Simulation summary

formula  symmetry  method  result
Hf3W  Immm  PET-OMat-S (machine-learned potential)  cell volume (8 atoms) 164.7 Å³
InAlN2  P3m1, trigonal  DFT-PBE  volume of the conventional unit cell (12 atoms) 159.0 Å³; volume per atom 13.25 Å³
Cd5S4Se  R3m, rhombohedral  Stillinger-Weber (force field)  unit cell volume (hexagonal axes, 30 atoms) 761.6 Å³; volume per atom 25.39 Å³
InAg3O2  Pmma, orthorhombic  DFT-PBE  unit cell volume (Z = 2) 239.7 Å³
CaGdO2  I41/amd, tetragonal  DFT-r2SCAN  unit cell volume (Z = 4) 225.6 Å³
BaO2  Immm, orthorhombic  DFT-PBEsol  volume of the unit cell 106.6 Å³; number of atoms in the cell 6
Sc3Os3Cu2Be  Imm2, orthorhombic  DFT-r2SCAN  cell volume V 549.7 Å³; number of atoms in the cell 36
LiICl2  P63/mmc, hexagonal  PBEsol+D3(BJ)  cell volume V 199.5 Å³; number of formula units Z 2; volume per atom 24.93 Å³